crystal & symmetry & theory & first-neighbor distance r(Si–Se) [Å] & first-neighbor distance r(Hg–Se) [Å] \\
\hline
HgSiSe$_3$ & P$\bar{1}$ & r2SCAN+rVV10 & 2.28 & 2.51 \\